Simulation summary

Q: What does DFT-r2SCAN give for Ag9In4 with Al on 5 of 16 In sites?
A: The ΔV/V on formation from the elements is -4.81 %, the formation energy is -0.0538 eV/atom and the decomposition energy (compound minus competing phases) is -0.010 eV/atom.

Task: estimate the DFT-r2SCAN result for Al-substituted AgIn (5 of 10 In sites) (remark: it fails the test of stability).
Answer: ΔV/V on formation from the elements -3.12 %, formation energy 0.0179 eV/atom and decomposition energy (compound minus competing phases) 0.059 eV/atom

Task: estimate the DFT-r2SCAN result for co-substituted AgIn (Au on 2/10 Ag sites, Sn on 3/10 In sites) (remark: it fails the test of stability).
Answer: ΔV/V on formation from the elements -0.417 %, formation energy -0.0297 eV/atom and decomposition energy (compound minus competing phases) 0.092 eV/atom

Q: What does DFT-r2SCAN give for Ag3Sn with Pd on 7 of 18 Ag sites (remark: it fails the test of stability)?
A: The ΔV/V on formation from the elements is -8.01 %, the formation energy is -0.243 eV/atom and the decomposition energy (compound minus competing phases) is 0.068 eV/atom.